Calculated properties

Ba3Al(BO3)3 (space group R-3), Al on B's site, in the growth that favours it most
functional: r²SCAN with HSE06 band edges
remark: further charges may be stable
formation energy with Fermi level at valence band top (charge 0): 1.19 eV

hexagonal magnesium imide (MgNH) (space group P6/m), C_N, Wyckoff position 6k (0.08, 0.35, 0.5), in equilibrium with the host's decomposition products
functional: r²SCAN with HSE06 band edges
formation energy with Fermi level at valence band top (charge +3): -0.23 eV
formation energy with Fermi level at valence band top (charge +2): -0.03 eV
formation energy with Fermi level at valence band top (charge 0): 2.99 eV
formation energy with Fermi level at valence band top (charge -1): 5.58 eV

monoclinic aluminum selenide (Al₂Se₃) (space group Cc), N_Se, lattice site 4a (0.16 0.08 0.38), growth environment most favourable for its incorporation
functional: r²SCAN+rVV10 with HSE06 band edges
remark: further charges may be stable
formation energy with Fermi level at valence band top (charge 0): 1.91 eV
formation energy with Fermi level at valence band top (charge -1): 2.54 eV

Ca4PdN2 (space group Cmcm), O on N's site, in the growth that favours it most
functional: r²SCAN with HSE06 band edges
remark: further charges may be stable
formation energy with Fermi level at valence band top (charge +1): -0.32 eV

monoclinic La₂O₂(O₂) (space group C2/m), F_O, Wyckoff position 4i (0.15, 0, 0.86), chemical potentials set by the decomposition products
functional: r²SCAN with HSE06 band edges
remark: further charges may be stable
formation energy with Fermi level at valence band top (charge -1): 2.99 eV

orthorhombic MgZn₂O₃ (space group Imm2), Cr_Mg, at the chemical potential limit most favorable to the defect
functional: r²SCAN with HSE06 band edges
remark: further charges may be stable
formation energy with Fermi level at valence band top (charge +3): -2.87 eV
formation energy with Fermi level at valence band top (charge +2): -3.08 eV
formation energy with Fermi level at valence band top (charge +1): -1.19 eV
formation energy with Fermi level at valence band top (charge 0): 2.00 eV

Y3Cu3Sb4 (space group I-43d), Cu on Y's site, in the growth that favours it most
functional: r²SCAN with HSE06 band edges
remark: further charges may be stable
formation energy with Fermi level at valence band top (charge 0): 1.93 eV
formation energy with Fermi level at valence band top (charge -1): 1.94 eV
formation energy with Fermi level at valence band top (charge -2): 1.99 eV

tetragonal Ag₂ZnSiTe₄ (space group I4̄), V_Ag, lattice site 2a (0 0 0), growth environment most favourable for its incorporation
functional: r²SCAN+rVV10 with HSE06 band edges
formation energy with Fermi level at valence band top (charge 0): 0.52 eV
formation energy with Fermi level at valence band top (charge -1): 0.57 eV

monoclinic Sr₂AlGeP (space group P2₁/m), Ni_Al, at the chemical potential limit most favorable to the defect
functional: r²SCAN+rVV10 with HSE06 band edges
formation energy with Fermi level at valence band top (charge +1): 2.35 eV
formation energy with Fermi level at valence band top (charge 0): 2.42 eV
formation energy with Fermi level at valence band top (charge -1): 2.79 eV
formation energy with Fermi level at valence band top (charge -2): 3.58 eV
formation energy with Fermi level at valence band top (charge -3): 4.71 eV

In3AlN4 (space group Cm), In vacancy, site 2a at 0.24 0 0.91, in equilibrium with the phases into which the crystal would decompose
functional: r²SCAN with HSE06 band edges
remark: further charges may be stable
formation energy with Fermi level at valence band top (charge +3): 2.78 eV
formation energy with Fermi level at valence band top (charge +2): 3.21 eV
formation energy with Fermi level at valence band top (charge +1): 3.93 eV
formation energy with Fermi level at valence band top (charge -1): 6.91 eV
formation energy with Fermi level at valence band top (charge -2): 8.87 eV

rhombohedral silver indium sulfide (AgInS₂) (space group R3̄m), S_In, at the chemical potential limit most favorable to the defect
functional: r²SCAN with HSE06 band edges
remark: further charges may be stable
formation energy with Fermi level at valence band top (charge +1): 0.75 eV

rutile tin dioxide, Cl_O, at the chemical potential limit most favorable to the defect
functional: r²SCAN with HSE06 band edges
remark: further charges may be stable
formation energy with Fermi level at valence band top (charge 0): 2.83 eV

rhombohedral CdAlSbS (space group R3m), N_S, at the chemical potential limit most favorable to the defect
functional: r²SCAN+rVV10 with HSE06 band edges
formation energy with Fermi level at valence band top (charge 0): 3.55 eV
formation energy with Fermi level at valence band top (charge -1): 3.60 eV

monoclinic Cs₂Ba₃Cu₂Sb₂S₁₀ (space group C2/m), P_S, 8j site at (0.06, 0.14, 0.74), most favorable growth conditions for the defect
functional: r²SCAN+rVV10 with HSE06 band edges
formation energy with Fermi level at valence band top (charge +1): 1.71 eV
formation energy with Fermi level at valence band top (charge 0): 2.18 eV
formation energy with Fermi level at valence band top (charge -1): 3.59 eV
formation energy with Fermi level at valence band top (charge -2): 5.15 eV
formation energy with Fermi level at valence band top (charge -3): 6.88 eV

Sc2S3 (space group Fddd), Zn on Sc's site, site 16g at 0.12 0.12 0.04, in the growth that favours it most
functional: r²SCAN with HSE06 band edges
remark: further charges may be stable
formation energy with Fermi level at valence band top (charge +1): 1.43 eV
formation energy with Fermi level at valence band top (charge -1): 2.15 eV

ZrO2 (space group P42/nmc), interstitial Ag, in the growth that favours it most
functional: r²SCAN with HSE06 band edges
remark: further charges may be stable
formation energy with Fermi level at valence band top (charge +2): 0.52 eV
formation energy with Fermi level at valence band top (charge +1): 2.04 eV
formation energy with Fermi level at valence band top (charge 0): 7.26 eV
formation energy with Fermi level at valence band top (charge -1): 12.16 eV

4H-silicon carbide, Ca_Si, lattice site 2a (0 0 0), growth environment most favourable for its incorporation
functional: r²SCAN with HSE06 band edges
formation energy with Fermi level at valence band top (charge +2): 5.52 eV
formation energy with Fermi level at valence band top (charge +1): 5.14 eV
formation energy with Fermi level at valence band top (charge 0): 5.91 eV
formation energy with Fermi level at valence band top (charge -1): 7.20 eV
formation energy with Fermi level at valence band top (charge -2): 8.95 eV

tetragonal AgMg₂InS₄ (space group I4̄2m), Al_Mg, at the chemical potential limit most favorable to the defect
functional: r²SCAN with HSE06 band edges
remark: further charges may be stable
formation energy with Fermi level at valence band top (charge +1): -1.26 eV
formation energy with Fermi level at valence band top (charge -1): 4.65 eV

m-hafnium oxide, Cᵢ, at the chemical potential limit most favorable to the defect
functional: r²SCAN with HSE06 band edges
remark: further charges may be stable
formation energy with Fermi level at valence band top (charge +4): -4.72 eV
formation energy with Fermi level at valence band top (charge +1): 2.51 eV
formation energy with Fermi level at valence band top (charge 0): 6.04 eV

Rh2O3(II)-type gallium oxide, C_O, 8d site (0.15, 0.39, 0.4), growth conditions most favorable to the defect
functional: r²SCAN with HSE06 band edges
remark: further charges may be stable
formation energy with Fermi level at valence band top (charge +4): -6.31 eV
formation energy with Fermi level at valence band top (charge +3): -3.17 eV
formation energy with Fermi level at valence band top (charge +1): 2.30 eV
formation energy with Fermi level at valence band top (charge 0): 4.99 eV
formation energy with Fermi level at valence band top (charge -1): 7.88 eV

monoclinic Ag₃P₁₁ (space group Cm), As_P, lattice site 2a (0.81 0 0.04), growth environment most favourable for its incorporation
functional: r²SCAN with HSE06 band edges
formation energy with Fermi level at valence band top (charge 0): 0.03 eV
formation energy with Fermi level at valence band top (charge -1): 1.87 eV
formation energy with Fermi level at valence band top (charge -2): 3.22 eV

tetragonal Ca₃BN₃ (space group P4/mmm), Caᵢ, at the chemical potential limit most favorable to the defect
functional: r²SCAN with HSE06 band edges
remark: further charges may be stable
formation energy with Fermi level at valence band top (charge +2): 2.41 eV
formation energy with Fermi level at valence band top (charge +1): 3.64 eV
formation energy with Fermi level at valence band top (charge 0): 4.89 eV

Hf3N4 (space group C2/m), interstitial Hf, in the growth that favours it most
functional: r²SCAN with HSE06 band edges
remark: further charges may be stable
formation energy with Fermi level at valence band top (charge +4): -6.25 eV
formation energy with Fermi level at valence band top (charge +3): -4.64 eV
formation energy with Fermi level at valence band top (charge +2): -3.01 eV
formation energy with Fermi level at valence band top (charge +1): -1.14 eV
formation energy with Fermi level at valence band top (charge 0): 0.74 eV

Rb2(OH)Br (space group P21/m), interstitial Br, in the growth that favours it most
functional: r²SCAN+rVV10 with HSE06 band edges
formation energy with Fermi level at valence band top (charge +1): 1.65 eV
formation energy with Fermi level at valence band top (charge 0): 3.34 eV
formation energy with Fermi level at valence band top (charge -1): 5.18 eV